Simulation summary

[r2SCAN+rVV10] Sc(SO4)Cl (P4/nmm): cell volume V = 211.3 Å³, number of atoms in the cell = 14, volume per atom = 15.09 Å³
[r2SCAN] monoclinic PbEuF7 (P2_1): conventional cell volume (18 atoms) = 292.0 Å³
[PBEsol] hexagonal Zr3Al3C5 (P-6m2): conventional cell volume = 132.1 Å³, number of atoms in the cell = 11
[r2SCAN] orthorhombic Mn2V2Cr3Ru (Pmmm) (remark: doubtful): volume of the unit cell = 106.4 Å³, number of formula units Z = 1
[r2SCAN+rVV10] monoclinic InSnSiSb (Pc): unit cell volume = 1004 Å³, number of atoms in the cell = 32
[PBEsol] monoclinic Co3Ag2Al (C2/m): cell volume V (Z = 2) = 158.0 Å³
[r2SCAN+rVV10] orthorhombic LiGeSbTe3 (Imm2): volume of the conventional unit cell = 329.2 Å³, number of formula units Z = 2
[r2SCAN] pyrite-type SiO2: unit-cell volume (Z = 4) = 87.80 Å³
[PBEsol] cubic Ga4P3Bi (P-43m): cell volume V = 181.2 Å³, number of formula units Z = 1
[r2SCAN] orthorhombic TiSi3 (Cmcm): volume of the conventional unit cell = 256.5 Å³, number of formula units Z = 4, volume per atom = 16.03 Å³
[PET-OMAD-S (machine-learned potential)] orthorhombic WTi3C4 (Amm2): volume of the conventional unit cell = 205.0 Å³, number of atoms in the cell = 16
[PET-OMat-S (machine-learned potential)] orthorhombic PdAu2 (Cmmm): unit cell volume = 203.8 Å³, number of formula units Z = 4
[PBEsol] cubic K2HfRuO6 (Fm-3m) (remark: doubtful): conventional cell volume (40 atoms) = 499.0 Å³, volume per atom = 12.48 Å³
[r2SCAN] tetragonal ZnTl2SiP4 (I-42m): unit cell volume (16 atoms) = 365.4 Å³
[r2SCAN] cubic AgCdIrH6 (F-43m): cell volume (Z = 4) = 333.6 Å³, volume per atom = 9.265 Å³
[r2SCAN] cubic Be4Ge5As6Po (F-43m): unit cell volume = 1329 Å³, number of formula units Z = 4
[r2SCAN+D3] orthorhombic CsHoZnTe3 (Cmcm): unit cell volume = 849.4 Å³, number of atoms in the cell = 24, volume per atom = 35.39 Å³
[rev-vdW-DF2] rhombohedral Ge2Si3C3Sn2 (R3m): volume of the conventional unit cell (hexagonal axes, 30 atoms) = 507.5 Å³
[PBEsol] ZnAl2ZrN4 (Pm): volume of the conventional unit cell (Z = 1) = 95.55 Å³
[r2SCAN] Ta2SiC (P63/mmc): volume of the unit cell = 109.8 Å³, number of formula units Z = 2
[r2SCAN] monoclinic Au4AgSn (C2/m): volume of the conventional unit cell = 220.7 Å³, number of atoms in the cell = 12
[PET-OMAD-S (machine-learned potential)] hexagonal MgCdCu3Ga (P6_3mc): unit cell volume (12 atoms) = 172.6 Å³
[r2SCAN+D4] hexagonal AlB2As3 (P-6m2): conventional cell volume (Z = 2) = 218.7 Å³
[mBEEF] monoclinic LiBi3O8 (C2/m): unit cell volume (24 atoms) = 354.4 Å³
[r2SCAN+rVV10] Cs3BiO4 (Pnma): volume of the unit cell = 828.5 Å³, number of formula units Z = 4
[r2SCAN] monoclinic Ge2OsSi21O48 (C2): cell volume = 1852 Å³, number of formula units Z = 2
[PET-MAD-S 1.6 (machine-learned potential)] Cs2Ac2SeS3 (Pm): volume of the unit cell = 282.1 Å³, number of formula units Z = 1
[EAM (force field)] tetragonal FePt4Ni3 (P-4m2): unit cell volume (8 atoms) = 101.7 Å³, volume per atom = 12.71 Å³
[r2SCAN] orthorhombic Hf2Ru2SiGe3 (Amm2): unit-cell volume = 256.4 Å³, number of formula units Z = 2
[r2SCAN] monoclinic K4CaMo2S6 (C2): unit cell volume = 700.7 Å³, number of formula units Z = 2
[PET-MAD-S 1.6+D3(BJ) (machine-learned potential)] orthorhombic InB3N2As2 (Pmm2): cell volume V = 122.7 Å³, number of atoms in the cell = 8
[r2SCAN] Na2Mn2VSe6 (C2/m): volume of the conventional unit cell (Z = 2) = 494.3 Å³, volume per atom = 22.47 Å³